Simulation summary

compound, symmetry, case, method, remark, result, experiment
scandium aluminum oxide ScAlO3, "R-3, rhombohedral", -, r²SCAN, -, formation energy -3.51 eV per atom, -
Cs-Rh-Hg-Pb compound Cs2Rh3Hg2Pb5, "P-62m, hexagonal", -, r²SCAN, -, magnetic moment 0.00 μB per atom, -
strontium manganese oxide SrMn5O6, "P31m, trigonal", -, PBE+U, -, magnetic moment 0.00 μB per atom, -
zincblende BN, -, under biaxial strain of +0.5% in the (111) plane, WC, -, electron effective mass 0.38 electron masses, -
CaCuTeI, P-3m1, -, HSE06+D3, -, computed least direct gap 2.66 eV; density 5.28 g/cm³; energy above competing phases 29 meV/atom, -
niobium bromide NbBr4, "C2/m, monoclinic", -, optB86b-vdW, -, magnetic moment 0.00 μB per atom, -
VFeSb, F-43m, at 6 GPa, GGA-PBEsol, -, volume 15.1 Å³ per atom, -
INaO4, "Pbcn, orthorhombic", -, r²SCAN, -, computed least direct gap 1.71 eV, -
Fe4Ge3Ni2Si3Y3, "Imm2, orthorhombic", -, r²SCAN, -, volume 15.9 Å³ per atom, -
GaAl3N4, Pm, "Zn substituting for Al (site 3 of 3), 1 in 12", GGA-PBEsol, -, substitution energy 4.55 eV, -
manganese palladium germanide Mn6Pd6Ge5, "P-62m, hexagonal", transition: Curie, "PBE linear response, mean field", -, mean-field Curie temperature by linear response 696 K, -
GeSi5P4, Imm2, -, r²SCAN, -, electron effective mass 0.33 electron masses, -
sodium lanthanum oxide NaLaO2, "I41/amd, tetragonal", -, HSE06, -, computed least direct gap 4.55 eV; density 4.91 g/cm³; energy above competing phases -65 meV/atom, -
cadmium chloride CdCl2, "R-3m, rhombohedral", "2D sheet, 1-layer", PET-OMat-S+D3(BJ) (machine-learned potential), -, cleavage energy 0.19 J/m², -
antiperovskite NPbSr3, -, -, r²SCAN, -, width of the clear window above the lowest plasmon 0.00 eV; width of the hyperbolic range of photon energy 0.00 eV; chroma C* 16; lightness L* 51; redness a* -6; yellowness b* -15, -
potassium gallium arsenide KGaAs, "P-6m2, hexagonal", -, r²SCAN, -, volume 28.4 Å³ per atom, -
NASICON-type Hf2O12P3Rb, -, -, r²SCAN, -, volume 14.7 Å³ per atom, -
rhombohedral perovskite CsGeI3, -, -, r²SCAN, -, density 4.37 g/cm³; cohesive energy 2.60 eV/atom, -
AlBrI2, "C2/m, monoclinic", -, r2SCAN+rVV10, -, formation energy -0.89 eV per atom, -
lead bromide PbBr2, "P-62m, hexagonal", -, r2SCAN+rVV10, -, density 6.99 g/cm³; energy above competing phases 27 meV/atom; cohesive energy 3.05 eV/atom, "PbBr2 (Pnma): cohesive energy = 2.42 eV per atom (heats of formation); PbBr2 (orthorhombic, Pnma): density = 6.69 g/cm³ (298 K)"
Ir, -, -, GGA-PBEsol, -, Poisson's ratio (Hill average) 0.242; longitudinal speed of sound in a polycrystal 5.619 km/s; transverse speed of sound in a polycrystal 3.277 km/s; elastic Debye temperature 448.1 K, "Poisson's ratio = 0.262 (fcc, 298 K, annealed), longitudinal speed of sound = 5.416 km/s (cubic, 0 K), transverse speed of sound = 3050 m/s (fcc), Debye temperature = 420 K (cubic)"
Ti-W compound TiW2, "P-3m1, trigonal", -, GGA-PBEsol, -, formation energy -0.08 eV per atom, -
technetium osmium carbide Tc2OsC, "P-6m2, hexagonal", -, r2SCAN with the coupling to phonons, -, Sommerfeld coefficient γ in r2SCAN 6.03 mJ/(mol K²), -
anatase O2Ti, "I41/amd, tetragonal", under 2.5 GPa, GFN1-xTB (tight binding), doubtful, hole mass (harmonic mean over directions) 1.169 m_e, "O2Ti (anatase, I41/amd) at ambient pressure: hole mass = 0.8 m_e (298 K)"